1. amorphous SnO2-MgO-ZrO2-ZnO (30 mol% MgO, 20 mol% ZrO2 and 8 mol% ZnO, balance SnO2): r2SCAN+rVV10 (remark: a learned potential made the glass) vibrational entropy at 300 K 2.27 k_B per atom, zero-point energy 68.5 meV/atom
2. rhombohedral Ni3Se2 in R32: r2SCAN isochoric heat capacity (50 K) 25.5 J/(mol K), isochoric heat capacity (100 K) 71.0 J/(mol K), isochoric heat capacity (200 K) 106.5 J/(mol K), isochoric heat capacity (298 K) 116.0 J/(mol K), isochoric heat capacity (600 K) 122.5 J/(mol K), isochoric heat capacity (1000 K) 124.0 J/(mol K)
3. In2Ti3Se6 in P-1: r2SCAN energy above hull 53 meV/atom, cohesive energy 4.16 eV/atom, states at Fermi level 0.21 per eV per atom, unenhanced Sommerfeld coefficient 5.4 mJ/(mol K²), density 5.26 g/cm³
4. SrRuO3 in Imma: PBEsol+DMFT electronic heat capacity coefficient γ 37.980 mJ/(mol K²); vs expt.: SrRuO3 (Pnma): Sommerfeld coefficient 33 mJ/(mol K²)
5. Mg3Sc2Co2 in P2/m: PBEsol+DMFT electronic heat capacity coefficient γ 17.115 mJ/(mol K²)
6. La3Ni2N6 in I4/mmm: PBEsol+DMFT (remark: not the ground state) electronic heat capacity coefficient γ 13.30 mJ/(mol K²)
7. HfGeO4 in Cmmm: r2SCAN lowest optical phonon at the zone centre (negative if imaginary) 140.7 cm⁻¹, mean linear thermal expansion coefficient at 300 K 3.557 10⁻⁶/K, mean Grüneisen parameter at 300 K 0.915, heat capacity at constant pressure at 300 K 110.58 J/(mol K), entropy at 298.15 K 104.28 J/(mol K)
8. CdBiSb in P3m1: r2SCAN+rVV10 energy above hull 123 meV/atom, cohesive energy 2.16 eV/atom, states at Fermi level 0.41 per eV per atom, unenhanced Sommerfeld coefficient 2.88 mJ/(mol K²), density 8.42 g/cm³, formation energy with spin-orbit coupling 0.076 eV/atom